inverse Heusler GaCoFe2 by DFT-r2SCAN -> net moment 1.61 μB/atom; vs experiment: GaCoFe2 (L2_1, Fm-3m): saturation moment per atom = 1.27 μB
PbBi2S4 (space group Pnma) by OFR2 -> bulk modulus 45 GPa; vs experiment: bulk modulus = 43.9 GPa (galenobismutite, single crystal, single-crystal X-ray diffraction)
A15 Nb3Au(100)/orthorhombic MoP2(010) by r²SCAN+rVV10 -> work of separation 3.46 J/m², shortest distance across 2.36 Å, contact potential -1.10 eV
Ti2VSe4 (space group Cm) by DFT-r2SCAN -> bulk over shear modulus 1.54, longitudinal sound speed 4.76 km/s, transverse sound speed 2.81 km/s, mean sound speed 3.11 km/s, Debye temperature 341 K, minimum lattice thermal conductivity 0.78 W/(m K)
BaVAsO6 (space group P312) by DFT-HSE06 -> computed band gap 2.93 eV
Bi3Sc5S (space group P6_3/mcm) by DFT-r2SCAN -> plasma frequency 2.01 eV, rms Fermi velocity 2.25 ×10⁵ m/s, resistivity times mean free path 30.4 ×10⁻¹⁶ Ω m², lowest plasma frequency 1.67 eV, highest plasma frequency 2.56 eV, resistivity times mean free path along best axis 19.9 ×10⁻¹⁶ Ω m²
Sc3Ag2Sn4 (space group C2/m) by DFT-r2SCAN -> plasma frequency 3.29 eV, rms Fermi velocity 4.71 ×10⁵ m/s, resistivity times mean free path 23.5 ×10⁻¹⁶ Ω m², lowest plasma frequency 1.92 eV, highest plasma frequency 4.07 eV, resistivity times mean free path along best axis 16.2 ×10⁻¹⁶ Ω m²
CuNi3Ba2Si2 (space group P3m1) by DFT-r2SCAN -> width of hyperbolic range 0.45 eV, mean interband ε2 from 800 to 2500 nm 15
Zr2CN (space group R-3m) by DFT-r2SCAN -> plasma energy (a) 6.6 eV, plasma energy (c) 6.4 eV
KLiZnO2 (space group P3m1) by DFT-r2SCAN -> hole mass (harmonic mean over directions) 1.308 m_e
MnErSi (space group Pnma) by DFT-r2SCAN -> volume 18.5 Å³/atom
Rh4Si3Sb (space group Pm) by DFT-r2SCAN -> computed band gap with spin-orbit coupling 0.00 eV
thallium gallium diselenide (TlGaSe2) (space group I4/mcm), p-type carriers by r²SCAN+SOC (remark: The undoped crystal's own electrons and holes change the coefficient by 10 μV/K or more up to 10¹⁸ per cm³ at 600 K and up to 10¹⁹ at 900 K, and the second set's often at heavier doping and lower temperature too. Those values hang on the gap, and on giving electrons and holes the same relaxation time. r2SCAN usually makes a gap too narrow. HSE06 gives these bands a gap of 0.73 eV) -> Seebeck coefficient at 600 K (doping 1e+18 per cm³) 506 μV/K, Seebeck coefficient at 600 K (doping 1e+19 per cm³) 370 μV/K, Seebeck coefficient at 600 K (doping 1e+20 per cm³) 179 μV/K, Seebeck coefficient at 600 K (doping 1e+21 per cm³) 46 μV/K
Nb10LiO18 (space group P2_1/c) by DFT-r2SCAN -> states at the Fermi level 0.23 per eV per atom
Hf3V3N (space group Fd-3m) by DFT-r2SCAN -> net moment 0.01 μB/atom
rutile tin dioxide, As_O defect by r²SCAN with HSE06 band edges (remark: further charges may be stable) -> unpaired electrons (charge +3) 0.00, unpaired electrons (charge +1) 0.00, unpaired electrons (charge 0) 1
BaGeAs2O8 (space group C2/m) by DFT-r2SCAN -> distance to the next valence band 0.04 eV
Fe5VTi4 (space group P4/mmm) by DFT-r2SCAN -> volume 13.3 Å³/atom
zirconium tetrafluoride (ZrF4) (space group P2_1/c) by DFT-r2SCAN -> electron mass (along b) 2.2 m_e, electron mass (at 2° from a) 2.5 m_e, electron mass (at 2° from the normal to the ab plane) 5.6 m_e
InYSeS (space group P-6m2), free carriers (electrons) by r²SCAN+SOC (remark: The undoped crystal's own electrons and holes change the coefficient by 10 μV/K or more up to 10¹⁸ per cm³ at 900 K, and the second set's often at heavier doping and lower temperature too. Those values hang on the gap, and on giving electrons and holes the same relaxation time. r2SCAN usually makes a gap too narrow. HSE06 gives these bands a gap of 1.16 eV) -> Seebeck coefficient at 300 K (doping 1e+18 per cm³) -444 μV/K, Seebeck coefficient at 300 K (doping 1e+19 per cm³) -257 μV/K, Seebeck coefficient at 300 K (doping 1e+20 per cm³) -134 μV/K, Seebeck coefficient at 300 K (doping 1e+21 per cm³) -74 μV/K
La5SrTe8 (space group I-4) by r²SCAN+rVV10 -> elastic constant (C16) 0.1 GPa
CoOF3 (space group C2/m) by r²SCAN+U+rVV10 -> elastic constant (C44) 2.2 GPa, elastic constant (C55) 7.0 GPa, elastic constant (C66) 31.4 GPa, elastic constant (C15) -4.1 GPa, elastic constant (C25) 0.4 GPa, elastic constant (C35) 0.0 GPa
CsAs4F13 (space group I-4) by DFT-r2SCAN -> bulk over shear modulus 2.33, longitudinal sound speed 2.58 km/s, transverse sound speed 1.35 km/s, mean sound speed 1.51 km/s, Debye temperature 175 K, minimum lattice thermal conductivity 0.44 W/(m K)
MoW4Nb5(110) surface (space group P4/mmm), 6.8 Å thick layer by vdW-DF2 (remark: doubtful) -> density of states within about 0.2 eV of the Fermi level 1.088 states/eV per atom